Simulation summary

crystal  symmetry  method  result
Sc2TiN3  P-3m1  DFT (r2SCAN)  Wulff-shape surface energy Σγ_hkl A_hkl/ΣA_hkl 1.39 J/m^2; fraction of the Wulff shape covered by the predominant {hkl} family 100 %; flatness of the crystal's equilibrium form 1; elongation of the equilibrium crystal shape 1.01; equilibrium morphology sphericity 0.81; formation energy of a 5 nm nanoparticle -1.966 eV per atom
LiC6  P6/mmm  DFT (r2SCAN)  Wulff-shape surface energy Σγ_hkl A_hkl/ΣA_hkl 0.94 J/m^2; fraction of the Wulff shape covered by the predominant {hkl} family 51 %; flatness of the crystal's equilibrium form 5.6; elongation of the equilibrium crystal shape 1; equilibrium morphology sphericity 0.59; formation energy of a 5 nm nanoparticle 0.075 eV per atom
PbO2  Pbca  DFT (r2SCAN)  Wulff-shape surface energy Σγ_hkl A_hkl/ΣA_hkl 0.83 J/m^2; flatness of the crystal's equilibrium form 1.04; elongation of the equilibrium crystal shape 1.12; formation energy of a 5 nm nanoparticle -0.840 eV per atom